PbWTe3 (Pnma)
functional: r²SCAN+rVV10
unit cell volume: 559.6 Å³
number of formula units Z: 4